Calculations on PbFCl-type BaBrF with r2SCAN+U, at the ground state's structure yield an estimated energy gap from the Eu²⁺ 5d level to the bottom of the conduction band of 0.17 eV.